Simulation summary

Formula; Symmetry; System; Theory; Remark; Result
Li2MgB3; P63/mmc; -; rev-vdW-DF2; -; "mass per unit volume 1.77 g/cm^3; E_hull (compound itself excluded from the hull) 89 meV atom⁻¹; N(E_F) 0.13 per eV per atom"
LiBa2BrO6; No. 225; -; DFT (r2SCAN); -; "mass per unit volume 5.79 g/cm^3; E_hull (compound itself excluded from the hull) 70 meV atom⁻¹; E_coh 3.97 eV atom⁻¹"
In4Se5S; C2/m; -; r²SCAN+rVV10; -; "mass per unit volume 5.86 g/cm^3; E_hull (compound itself excluded from the hull) 65 meV atom⁻¹; E_coh 3.34 eV atom⁻¹"
LiTiF5; No. 15; -; r²SCAN+U; -; mass per unit volume 2.73 g/cm^3
Hf2CuN; No. 194; -; DFT (r2SCAN); -; "mass per unit volume 12.12 g/cm^3; E_hull (compound itself excluded from the hull) 181 meV atom⁻¹; E_coh 6.26 eV atom⁻¹; N(E_F) 0.44 per eV per atom"
a-As0.5Te0.5; -; -; r²SCAN+rVV10; a learned potential made the glass; "mass density ρ_m 5.349 g/cm^3; elastic modulus 19.978 GPa; mean coordination number ⟨r⟩ 2.553; average bond length d_avg 2.633 angstrom; E_form 0.122 eV atom⁻¹"
LaCoNiGa5; No. 44; -; DFT (r2SCAN); -; "mass per unit volume 7.471 g/cm^3; nearest-neighbor distance averaged over all atoms 2.438 angstrom; a-axis length 4.014 angstrom; cell length b 6.864 angstrom; lattice constant c 9.765 angstrom; average distance between Co and its 7 nearest neighbours 2.417 angstrom"
NaCoPO4; Pnma; -; r²SCAN+rVV10; -; "mass per unit volume 3.97 g/cm^3; E_hull (compound itself excluded from the hull) -22 meV atom⁻¹; E_coh 5.16 eV atom⁻¹"
BaScMg; Imma; -; DFT (r2SCAN); -; "mass per unit volume 3.252 g/cm^3; nearest-neighbor distance averaged over all atoms 3.437 angstrom; a-axis length 6.297 angstrom; cell length b 6.890 angstrom; lattice constant c 9.725 angstrom; average distance from the Sc site to its 12 nearest neighbors 3.637 angstrom"
Pb5Hg2Se2Te5; No. 160; -; DFT (r2SCAN); -; "mass per unit volume 8.351 g/cm^3; nearest-neighbor distance averaged over all atoms 3.064 angstrom; a-axis length 4.487 angstrom; lattice constant c 76.40 angstrom; average distance from the Hg site to its 6 nearest neighbors 3.076 angstrom"
YSi3; No. 139; -; r²SCAN+rVV10; -; "mass per unit volume 4.10 g/cm^3; E_hull (compound itself excluded from the hull) 146 meV atom⁻¹; E_coh 5.05 eV atom⁻¹; N(E_F) 0.34 per eV per atom"
ScRu3B; No. 221; -; DFT (r2SCAN); -; "mass per unit volume 8.66 g/cm^3; E_hull (compound itself excluded from the hull) 166 meV atom⁻¹; E_coh 6.15 eV atom⁻¹; N(E_F) 1.36 per eV per atom"
Rh2Ir2Cu; No. 164; -; DFT (r2SCAN); -; "mass per unit volume 15.96 g/cm^3; E_hull (compound itself excluded from the hull) 80 meV atom⁻¹; E_coh 5.75 eV atom⁻¹; N(E_F) 1.19 per eV per atom"
Mn3As2; C2/m; -; r²SCAN+rVV10; -; "mass per unit volume 6.35 g/cm^3; E_coh 3.71 eV atom⁻¹; N(E_F) 0.327 per eV per atom"
LuNi; Pnma; -; DFT (r2SCAN); -; "mass per unit volume 10.53 g/cm^3; E_hull (compound itself excluded from the hull) -48 meV atom⁻¹; E_coh 4.94 eV atom⁻¹; N(E_F) 0.58 per eV per atom"
Zn8In2O11; No. 71; -; DFT (r2SCAN); -; "mass per unit volume 6.21 g/cm^3; E_hull (compound itself excluded from the hull) 88 meV atom⁻¹; E_coh 3.88 eV atom⁻¹"
chalcopyrite silver aluminum telluride; -; -; r²SCAN+rVV10; -; "mass per unit volume 5.36 g/cm^3; E_hull (compound itself excluded from the hull) -32 meV atom⁻¹; E_coh 3.38 eV atom⁻¹"
NiTeSe5; No. 2; -; r²SCAN+rVV10; -; "mass per unit volume 5.73 g/cm^3; E_hull (compound itself excluded from the hull) 115 meV atom⁻¹; E_coh 3.03 eV atom⁻¹; N(E_F) 0.13 per eV per atom"
Mn2Ni3Si3; No. 11; without spin polarization; DFT (r2SCAN); -; "mass per unit volume 6.91 g/cm^3; E_coh 4.55 eV atom⁻¹; N(E_F) 0.692 per eV per atom"
MoCu3RuNi3; Aem2; -; DFT (r2SCAN); -; "mass per unit volume 9.770 g/cm^3; nearest-neighbor distance averaged over all atoms 2.494 angstrom; a-axis length 8.230 angstrom; cell length b 5.108 angstrom; lattice constant c 9.116 angstrom"
BiAlO4; No. 65; -; r²SCAN+rVV10; -; "mass per unit volume 7.49 g/cm^3; E_hull (compound itself excluded from the hull) 89 meV atom⁻¹; E_coh 4.86 eV atom⁻¹"
Hg5Cu3; No. 123; -; DFT (r2SCAN); -; "mass per unit volume 13.66 g/cm^3; nearest-neighbor distance averaged over all atoms 2.782 angstrom; a-axis length 3.055 angstrom; average distance from the Hg site to its 12 nearest neighbors 3.016 angstrom"
a-S53Te27Si20; -; -; r²SCAN+rVV10; a learned potential made the glass; "mass density ρ_m 3.159 g/cm^3; elastic modulus 13.288 GPa; mean coordination number ⟨r⟩ 2.480; average bond length d_avg 2.293 angstrom; E_form -0.342 eV atom⁻¹"
Mg2CdAs2; Ibca; -; DFT (r2SCAN); -; "mass per unit volume 4.26 g/cm^3; E_hull (compound itself excluded from the hull) 9 meV atom⁻¹; E_coh 2.63 eV atom⁻¹"